Simulation summary

1. BaCdGeS4 (space group Fdd2): r2SCAN+rVV10 maximum electromechanical coupling coefficient k_t² 1.0 %, maximum longitudinal piezoelectric strain coefficient 5.3 pC/N, e33,max 0.21 C m⁻², maximum effective transverse piezoelectric coefficient e31,f 0.16 C m⁻², piezoelectric voltage coefficient g33 along the direction of its maximum 72.6 mV m/N, max. harvester FoM e31,f²/ε 0.4 GPa